DFT results

Br3 Co1 K1 (P63/mmc) by r2SCAN+rVV10 -> calculated Eg 1.53 eV
Co3 Na1 O6 (C2/m) by r2SCAN -> calculated density 4.37 g/cm^3, E_hull (compound itself excluded from the hull) 7 meV atom⁻¹, atomization energy per atom 4.58 eV per atom
AlB2-type zirconium boride by PBEsol -> formation energy from the elements -1.08 eV per atom [experiment: formation enthalpy -322.6 kJ/mol (single crystal, 298.15 K, recommended value)]
ZnSiN2 (R3m), +0.75% biaxial strain in the (0001) plane by HSE06@PBE -> calculated Eg 2.10 eV